Computed values

Ni-Pt-Zn compound Ni₂Pt₃Zn (P4/mmm) by DFT (r2SCAN) → log moment slope with log volume 1.00, hydrostatic bulk modulus 217 GPa
chromium gallium carbide Cr₃GaC (Pm3̄m) by DFT (r2SCAN) → log moment slope with log volume 1.33, hydrostatic bulk modulus 146 GPa
calcium nickel oxide Ca₂Ni₉O₁₃ (C2/m) by r2SCAN+U → log moment slope with log volume 0.39
chromium titanium sulfide CrTi₃S₆ (R3̄) by DFT (r2SCAN) → log moment slope with log volume 1.08, hydrostatic bulk modulus 62.6 GPa